Computed values

[hybrid DFT (HSE06)] triclinic C15H10F3N5O2 in P-1: calculated smallest valence-to-conduction band separation at the same k-point = 2.49 eV, calculated band gap in the presence of spin-orbit coupling = 2.49 eV
[hybrid DFT (HSE06)] cubic CaMn3O12Sn4 in Im-3: calculated smallest valence-to-conduction band separation at the same k-point = 1.86 eV, calculated band gap in the presence of spin-orbit coupling = 1.83 eV